orthorhombic FeCeGe2 in Immm, No. 71
functional: r2SCAN
unit cell volume (32 atoms): 606.7 Å³
volume per atom: 18.96 Å³

cubic LuLiRb2Br6 in Fm-3m, No. 225
functional: r2SCAN+rVV10
unit cell volume (40 atoms): 1248 Å³

monoclinic Ga2Zn2La3 in C2/m, No. 12
functional: HSE06
unit cell volume: 358.4 Å³
number of formula units Z: 2

monoclinic ZnMgPb2S4 in Pm, No. 6
functional: r2SCAN
unit cell volume: 219.3 Å³
number of atoms in the cell: 8
volume per atom: 27.41 Å³

monoclinic Mo3WNbTa in P21/m, No. 11
functional: PBEsol
unit cell volume: 192.6 Å³
number of formula units Z: 2

Cu2SeS in P-4m2
functional: r2SCAN
unit cell volume: 74.36 Å³
number of formula units Z: 1
volume per atom: 18.59 Å³

orthorhombic TiTa3C4 in Cmmm, No. 65
functional: PBE
unit cell volume (16 atoms): 175.8 Å³

rhombohedral BiSbSe3 in R3m, No. 160
functional: LDA
unit cell volume (hexagonal axes, Z = 3): 393.7 Å³

monoclinic Al5NiTi2 in P2, No. 3
functional: PBEsol
unit cell volume: 120.3 Å³
number of formula units Z: 1

tetragonal In2ScYN4 in I-4m2, No. 119
functional: r2SCAN
unit cell volume: 207.0 Å³
number of formula units Z: 2

Zr2Pd3P3 in Pnma
functional: r2SCAN
unit cell volume (32 atoms): 522.2 Å³

orthorhombic SnGe2Si2 in Imm2, No. 44
functional: HSE06
unit cell volume (20 atoms): 477.5 Å³

tetragonal AlInAg2Se4 in I-4, No. 82
functional: r2SCAN+rVV10
unit cell volume: 414.4 Å³
number of atoms in the cell: 16

monoclinic NbMgCaN3 in C2, No. 5
functional: HSE06
unit cell volume (Z = 4): 333.3 Å³

Na2GeBr2Cl2 in Cmmm
functional: HISS
unit cell volume: 381.5 Å³
number of formula units Z: 2

tetragonal AuLaSi in I41md, No. 109
functional: r2SCAN
unit cell volume: 280.4 Å³
number of atoms in the cell: 12